Computed values

| Formula | Symmetry | Case | Method | Adsorption energy of O in the RPA [eV] | Adsorption energy of OH in the RPA [eV] | Adsorption energy of O less that of OH in the RPA [eV] |
|---|---|---|---|---|---|---|
| RhHg2 | P4/mmm | (100) surface, sites: 1 | RPA, on RPBE's structures | 1.07 | 0.14 | 0.92 |